Q: What does HSE06+D3(BJ) give for C29H23OP (Cc) (at 1 GPa)?
A: The calculated band gap is 4.42 eV.

Task: estimate the r²SCAN result for the Ni2Ga (10-10) surface (P63/mmc) (NiGa termination above 2 Ni).
Answer: tensile surface stress averaged over directions 4.3 N/m

Q: What does r2SCAN+SOC give for HoAgSn (P63mc) (remark: The undoped crystal's own electrons and holes change the coefficient by 10 μV/K or more up to 10²⁰ per cm³ at 300 K, up to 10²⁰ at 600 K and up to 10²¹ at 900 K, and the second set's often at heavier doping and lower temperature too. Those values, of which some even have their sign reversed, hang on the overlap, and on giving electrons and holes the same relaxation time. r2SCAN can close a real gap. In the DFT code and without spin-orbit coupling, HSE06 gives these bands no gap)?
A: The undoped Seebeck coefficient (a, 300 K) is -13 μV/K, the undoped Seebeck coefficient (a, 600 K) is -24 μV/K, the undoped Seebeck coefficient (a, 900 K) is -30 μV/K, the undoped Seebeck coefficient (c, 300 K) is -17 μV/K, the undoped Seebeck coefficient (c, 600 K) is -30 μV/K and the undoped Seebeck coefficient (c, 900 K) is -34 μV/K.

Q: What does r²SCAN give for Cd2Ta2O7 (Fd-3m)?
A: The vibrational free energy (50 K) is 58 meV/atom, the vibrational free energy (100 K) is 55 meV/atom, the vibrational free energy (200 K) is 42 meV/atom, the vibrational free energy (298 K) is 20 meV/atom, the vibrational free energy (600 K) is -84 meV/atom and the vibrational free energy (1000 K) is -278 meV/atom.

Task: estimate the HSE06 result for NdPaC2 (I41/amd) (remark: 4f moments left out).
Answer: net magnetic moment 0.00 μB/atom

Q: What does MACE-MPA-0 (machine-learned potential) give for Co2Ir (I4/mcm)?
A: The formation energy is 0.41 eV/atom.

Task: estimate the r2SCAN+rVV10 result for Sc2V3Sb4 (Cm).
Answer: formation energy -0.61 eV/atom

Q: What does PBEsol+DMFT at 600 K with a fixed double counting, paramagnetic give for TiMo2Mn2Ru4Zn2Sb (I4/mmm) (double counting: fixed, bands: pbesol, kelvin: 600)?
A: The paramagnet's gap by DMFT is 0.0 eV, the mass enhancement by DMFT is 1.63, the electronic heat capacity coefficient γ by DMFT, per formula unit is 18.6 mJ/(mol K²), the paramagnet's largest lasting local moment along one axis by DMFT is 0.71 μB and the largest instantaneous local moment along one axis by DMFT is 2.21 μB.

Task: estimate the HSE06 result for UBr3F (C2/m).
Answer: calculated band gap 3.03 eV

Q: What does r²SCAN give for Cs2LiNd(BO3)2 (Pbcm) (at 300 K)?
A: The cubic forces at classical thermal displacements percent of harmonic is 16.

Q: What does r²SCAN give for NdZnSbO (P4/nmm)?
A: The electron mass (in the ab plane) is 0.13 m_e and the electron mass (along c) is 2.1 m_e.

Q: What does r2SCAN+U give for La2NiPdO6 (C2/m)?
A: The mean Bader charge (La) is 2.16 e, the mean Bader charge (Ni) is 1.36 e, the mean Bader charge (Pd) is 1.43 e and the mean Bader charge (O) is -1.19 e.

Q: What does r²SCAN give for PtGeTe (Pmn21)?
A: The calculated band gap is 0.00 eV.

Q: What does r2SCAN+rVV10 give for MgSb2Te4 (R-3m)?
A: The field gradient Vzz (Mg) is 0.016 ×10²¹ V/m², the field gradient's asymmetry (Mg) is 0.00, the quadrupole coupling size (Mg) is 0.077 MHz, the highest NQR line (Mg) is 0.023 MHz, the field gradient Vzz (Sb) is 0.53 ×10²¹ V/m² and the field gradient's asymmetry (Sb) is 0.00.

Task: estimate the r²SCAN result for MnInCr4S8 (F-43m).
Answer: mean phonon frequency (Mn) 167 cm-1, mean phonon frequency (In) 126 cm-1, mean phonon frequency (Cr) 221 cm-1 and mean phonon frequency (S) 257 cm-1

Task: estimate the r²SCAN result for Al2O3 (Pbcn).
Answer: electron density of states mass 0.38 m_e, effective density of conduction states at 300 K 5.9e+18 per cm³, distance to the next conduction band 2.68 eV, hole mass 2.9 m_e, hole density of states mass 3.2 m_e and effective density of valence states at 300 K 1.5e+20 per cm³

Q: What does r²SCAN give for the CaB2C2 (101) surface (P4/mbm)?
A: The work function is 3.26 eV.

Q: What does r2SCAN+rVV10 give for C4H6ClNO6S2 (P212121)?
A: The calculated least direct gap is 3.64 eV.

Q: What does r²SCAN give for Ba3YAl2O8 (P2/c)?
A: The density is 5.10 g/cm³.

Task: estimate the r2SCAN+rVV10 result for Co3Ru2 (P4/mmm).
Answer: formation energy 0.21 eV/atom

Q: What does r²SCAN give for Ti2Co2RhIrSi2 (P-4m2)?
A: The site moments (Ti) is 0.11 μB, the site moments (Rh) is 0.30 μB, the site moments (Ir) is 0.23 μB and the site moments (Si) is 0.04 μB.

Task: estimate the r²SCAN result for RbNa2AgF8 (P-1).
Answer: field gradient Vzz (Rb) 5.61 ×10²¹ V/m², field gradient's asymmetry (Rb) 0.94, quadrupole coupling size (Rb) 18.1 MHz, highest NQR line (Rb) 10.3 MHz, field gradient Vzz (Na) 0.98 ×10²¹ V/m² and field gradient's asymmetry (Na) 0.34

Task: estimate the HSE06 result for Nb_Hf in amorphous HfO2 (mean over sites) (remark: this method failed its lab check; a learned potential made the glass).
Answer: transition level above valence band (+1/0) 3.71 eV, transition level below conduction band (+1/0) 1.90 eV, transition level above valence band (0/-1) 4.51 eV and transition level below conduction band (0/-1) 1.10 eV

Task: estimate the r2SCAN+U result for FrFe(SO4)2 (P-3).
Answer: volume 15.8 Å³/atom